Cu2CoScO5 (copper cobalt scandium oxide) (C2/m) was studied in r²SCAN+U (remark: the magnetic order is undecided), where its net magnetic moment per formula unit equals 2.80 μB.
HgInF4 (mercury indium fluoride) (P-1) was studied in HSE06, where its net magnetic moment per formula unit equals 0.00 μB.
Within HSE06+D3, Li2PbGeS4 (I-42m) is found to have a net magnetic moment per formula unit of 0.00 μB.
Within r²SCAN, CeThSb2N2 (P4mm) is found to have a net magnetic moment per formula unit of 0.00 μB.
LiTi3O6 (P-3m1) was studied in PBE+D3(BJ) (remark: another spin order may be lower), where its net magnetic moment per formula unit equals 0.98 μB.
TiF2 (Fm-3m) was studied in PBEsol (remark: other calculations of this phase find no net moment), where its net magnetic moment per formula unit equals 2.00 μB.
Na3CaMgCr3Si8O24 (P2) was studied in r²SCAN+U, where its net magnetic moment per formula unit equals 9.00 μB.
NdRu2AsP (I4mm) was studied in WC (remark: another spin order may be lower), where its net magnetic moment per formula unit equals 3.41 μB.
Within PBEsol, CaLaCeZn (I4/mmm) (remark: another spin order may be lower) is found to have a net magnetic moment per formula unit of 1.19 μB.
Within r²SCAN, Rb3Tl2PuO6 (rubidium thallium plutonium oxide) (C2/m) is found to have a net magnetic moment per formula unit of 1.00 μB.
Within r²SCAN, intermetallic LaIr (P6_3/mmc) is found to have a net magnetic moment per formula unit of 0.00 μB.
Within r²SCAN+rVV10, D4 silver antimony telluride is found to have a net magnetic moment per formula unit of 0.00 μB.
Within r²SCAN+rVV10, YNiCl (yttrium nickel chloride) (R-3m) is found to have a net magnetic moment per formula unit of 0.00 μB.
Within r²SCAN, HfZr2VN4 (Pmm2) (remark: another spin order may be lower) is found to have a net magnetic moment per formula unit of 2.13 μB.
MgBe3Te4 (magnesium beryllium telluride) (I-42m) was studied in r²SCAN, where its net magnetic moment per formula unit equals 0.00 μB.
Within r²SCAN, KCuP2S6 (I4/mcm) is found to have a net magnetic moment per formula unit of 0.00 μB.
Cu4ZnCdO8 (copper zinc cadmium oxide) (F-43m) was studied in rSCAN, where its net magnetic moment per formula unit equals 8.00 μB.
Sr5Ce2O8 (strontium cerium oxide) (Cmcm) was studied in r²SCAN (remark: the magnetic order is undecided), where its net magnetic moment per formula unit equals 2.00 μB.
Li3LuF6 (lithium lutetium fluoride) (C2) was studied in r²SCAN+rVV10, where its net magnetic moment per formula unit equals 0.00 μB.
CrO(OH) (R3m) was studied in r²SCAN+U+rVV10, where its net magnetic moment per formula unit equals 0.00 μB.
Within PBE, Mg2TeS (Cmmm) is found to have a net magnetic moment per formula unit of 0.00 μB.
Within MS-PBEl, Co4N (Pm-3m) is found to have a net magnetic moment per formula unit of 6.36 μB.
Within r²SCAN, PuNi3-type GdCo3 is found to have a net magnetic moment per formula unit of 3.17 μB.
Within r²SCAN, Hf6N (hafnium nitride) (P-31m) is found to have a net magnetic moment per formula unit of 0.00 μB.
Within r²SCAN, PdPt3S4 (palladium platinum sulfide) (Pmmm) is found to have a net magnetic moment per formula unit of 0.00 μB.
Rb2AgAuSe2 (rubidium silver gold selenide) (P2/m) was studied in r²SCAN, where its net magnetic moment per formula unit equals 0.00 μB.
Within r²SCAN, K6NiCrS6 (potassium nickel chromium sulfide) (Cm) is found to have a net magnetic moment per formula unit of 0.00 μB.
Within r²SCAN+U+rVV10, HoCrTeO6 (P-31c) (remark: 4f moments left out) is found to have a net magnetic moment per formula unit of 0.00 μB.
Within r²SCAN+U, CuMoSbO6 (P4_2nm) is found to have a net magnetic moment per formula unit of 0.00 μB.
AgNO2 (Imm2) was studied in r²SCAN+rVV10, where its net magnetic moment per formula unit equals 0.00 μB.
Within HSE06, K2ZnSiS4 (C2/c) is found to have a net magnetic moment per formula unit of 0.00 μB.
intermetallic Ru5Rh3 (Im-3m) was studied in PBEsol+SOC (remark: another spin order may be lower), where its net magnetic moment per formula unit equals 2.66 μB.